First-principles data

Task: estimate the r2SCAN with the gap of HSE06, with independent particles result for C₃N₆Sm₂ (C2/m).
Answer: Im(ñ) of the film at 193 nm 0.87 and index of refraction of the film at 193 nm 2.43